We ran PBEsol+DMFT on FeCr2S4 (space group C2/m) and found that its electronic specific heat coefficient is 20.300 mJ/(mol K²). We ran PBEsol+DMFT on Ag3Au2Pd4 (space group C2/m) and found that its electronic specific heat coefficient is 4.959 mJ/(mol K²). We ran PBEsol+DMFT on CoPtSr2Si2 (space group P-4m2) (-0.8% (001) biaxial strain) and found that its electronic specific heat coefficient is 7.968 mJ/(mol K²). When MgPdLa2Sb2O2 (space group P-4m2) is calculated with PBEsol+DMFT, the electronic specific heat coefficient is 4.928 mJ/(mol K²). When Sn4AuNi2 (space group R-3m) (at 2.5 gigapascals) is calculated with PBEsol+DMFT, the electronic specific heat coefficient is 6.405 mJ/(mol K²). We ran PBEsol+DMFT on a slab cut parallel to the (11-20) plane of CuO2Br (approximately 9 Å thick, indexed in the ordered unit cell, with Ag on the outermost Cu sites) and found that its electronic specific heat coefficient is 12.080 mJ/(mol K²). We ran PBEsol+DMFT on VTi2S4Te2 (space group P3m1) (lattice parameters set to W2VS4Te2 values) and found that its electronic specific heat coefficient is 40.320 mJ/(mol K²). We ran PBEsol+DMFT on Ni5FeV2 (space group Cmmm) and found that its electronic specific heat coefficient is 30.664 mJ/(mol K²). When AlRu2Lu3 (space group P4/mmm) is calculated with PBEsol+DMFT, the electronic specific heat coefficient is 7.572 mJ/(mol K²). We ran PBEsol+DMFT on FeYSi (space group P4/nmm) and found that its electronic specific heat coefficient is 7.671 mJ/(mol K²). We ran PBEsol+DMFT on RuNiMo (space group P-6m2) and found that its electronic specific heat coefficient is 14.886 mJ/(mol K²). When Mn2TaB (space group Cmcm) is calculated with PBEsol+DMFT, the electronic specific heat coefficient is 7.676 mJ/(mol K²). When a Sn2AgAuCo(11-20) slab (space group P3m1) (thickness t = 4.3 Å) is calculated with PBEsol+DMFT, the electronic specific heat coefficient is 16.830 mJ/(mol K²). When NiPt5P (space group P4/mmm) is calculated with PBEsol+DMFT, the electronic specific heat coefficient is 21.896 mJ/(mol K²). When the (110) surface of Ir8Cu (space group I4/mmm) (11.4 Å film) is calculated with PBEsol+DMFT, the electronic specific heat coefficient is 26.802 mJ/(mol K²). We ran PBEsol+DMFT on Fe2LaGe (space group P63/mmc) and found that its electronic specific heat coefficient is 54.28 mJ/(mol K²).